Computed values

the InN(10-10) (P6$_3$mc)/BAs(111)B (F-43m) heterojunction was studied in r2SCAN+rVV10 with HSE06 band edges, where its valence-band edge of the film above that of the substrate equals -1.36 eV and its conduction-band edge of the film above that of the substrate equals -2.43 eV.

Osmium on the zirconium site in non-crystalline Zr$_{33.33}$O$_{66.67}$ (at.%) was studied in HSE06 (remark: this method missed its lab check; a learned potential made the glass), where its site-to-site standard deviation of the vertical transition level (+2 → +1) relative to the valence band maximum equals 0.43 eV, its site-to-site standard deviation of the vertical transition level (+1 → +2) relative to the valence band maximum equals 0.37 eV, its site-to-site standard deviation of the vertical transition level (+1 → 0) relative to the valence band maximum equals 0.37 eV, its site-to-site standard deviation of the vertical transition level (0 → +1) relative to the valence band maximum equals 0.36 eV, its site-to-site standard deviation of the vertical transition level (0 → -1) relative to the valence band maximum equals 0.28 eV and its site-to-site standard deviation of the vertical transition level (-1 → 0) relative to the valence band maximum equals 0.34 eV.

Within r2SCAN+U, CuNiF$_5$ in P-1, #2 is found to have a Ni NQCC (absolute value) of 19.7 MHz and a highest ν$_{NQR}$(Ni) of 10.8 MHz.

Sr$_2$AlRhO$_6$ in Fm-3m, #225 was studied in r2SCAN, where its volume scaling exponent of the magnetic moment equals 0.37 and its bulk modulus (K) equals 181 GPa.